DFT results

According to DFT-r2SCAN, intermetallic YMg2Sn3 (Cmmm) has an Y 4d partial density of states at the Fermi level per eV per Y atom of 0.58, a Sn 5s partial density of states at the Fermi level per eV per Sn atom of 0.076 and a Sn 5p partial density of states at the Fermi level per eV per Sn atom of 0.39.
At the DFT-r2SCAN level, CaPdZnGe2 (calcium palladium zinc germanide) (I-4m2) shows a Ca 3d partial density of states at the Fermi level per eV per Ca atom of 0.23, a Pd 4d partial density of states at the Fermi level per eV per Pd atom of 0.26, a Zn 3d partial density of states at the Fermi level per eV per Zn atom of 0.015, a Ge 4s partial density of states at the Fermi level per eV per Ge atom of 0.036 and a Ge 4p partial density of states at the Fermi level per eV per Ge atom of 0.36.
According to DFT-r2SCAN, La2IrCu2 (C2/m) has a La 5d partial density of states at the Fermi level per eV per La atom of 0.94, a La 4f partial density of states at the Fermi level per eV per La atom of 0.073, an Ir 5d partial density of states at the Fermi level per eV per Ir atom of 0.34 and a Cu 3d partial density of states at the Fermi level per eV per Cu atom of 0.10.
According to r2SCAN+rVV10, Y8Sn3GeTe4 (R-3m) has an Y 4d partial density of states at the Fermi level per eV per Y atom of 0.16, a Sn 5s partial density of states at the Fermi level per eV per Sn atom of 0.00, a Sn 5p partial density of states at the Fermi level per eV per Sn atom of 0.18, a Ge 4s partial density of states at the Fermi level per eV per Ge atom of 0.00, a Ge 4p partial density of states at the Fermi level per eV per Ge atom of 0.11 and a Te 5s partial density of states at the Fermi level per eV per Te atom of 0.001.
According to DFT-r2SCAN, YPt2Zn5 (Immm) has an Y 4d partial density of states at the Fermi level per eV per Y atom of 0.63, a Pt 5d partial density of states at the Fermi level per eV per Pt atom of 0.18 and a Zn 3d partial density of states at the Fermi level per eV per Zn atom of 0.007.
According to DFT-r2SCAN, intermetallic SrRhZnSn2 (P4/nmm) has a Sr 4d partial density of states at the Fermi level per eV per Sr atom of 0.36, a Rh 4d partial density of states at the Fermi level per eV per Rh atom of 0.54, a Zn 3d partial density of states at the Fermi level per eV per Zn atom of 0.008, a Sn 5s partial density of states at the Fermi level per eV per Sn atom of 0.039 and a Sn 5p partial density of states at the Fermi level per eV per Sn atom of 0.42.
At the DFT-r2SCAN level, intermetallic CaRhAl (Pbcm) shows a Ca 3d partial density of states at the Fermi level per eV per Ca atom of 0.31, a Rh 4d partial density of states at the Fermi level per eV per Rh atom of 0.44 and an Al 3p partial density of states at the Fermi level per eV per Al atom of 0.55.
At the DFT-r2SCAN level, Ni12AgSb3 (nickel silver antimonide) (P4/mmm) shows a Ni 3d partial density of states at the Fermi level per eV per Ni atom of 0.55, an Ag 4d partial density of states at the Fermi level per eV per Ag atom of 0.10, a Sb 5s partial density of states at the Fermi level per eV per Sb atom of 0.022 and a Sb 5p partial density of states at the Fermi level per eV per Sb atom of 0.21.
According to DFT-r2SCAN, Zr5Ti2In5 (C2/m) has a Zr 4d partial density of states at the Fermi level per eV per Zr atom of 0.63, a Ti 3d partial density of states at the Fermi level per eV per Ti atom of 0.73, an In 5s partial density of states at the Fermi level per eV per In atom of 0.014 and an In 5p partial density of states at the Fermi level per eV per In atom of 0.17.
At the r2SCAN+rVV10 level, BaSiAs3 (P1) shows a Ba 5d partial density of states at the Fermi level per eV per Ba atom of 0.096, a Si 3p partial density of states at the Fermi level per eV per Si atom of 0.040, an As 4s partial density of states at the Fermi level per eV per As atom of 0.013 and an As 4p partial density of states at the Fermi level per eV per As atom of 0.23.
At the r2SCAN+rVV10 level, KIrCl6 (potassium iridium chloride) (F-43m) shows an Ir 5d partial density of states at the Fermi level per eV per Ir atom of 2.49 and a Cl 3p partial density of states at the Fermi level per eV per Cl atom of 0.41.
At the DFT-r2SCAN level, CaCu2Ge2 (I4/mmm) shows a Ca 3d partial density of states at the Fermi level per eV per Ca atom of 0.23, a Cu 3d partial density of states at the Fermi level per eV per Cu atom of 0.13, a Ge 4s partial density of states at the Fermi level per eV per Ge atom of 0.038 and a Ge 4p partial density of states at the Fermi level per eV per Ge atom of 0.39.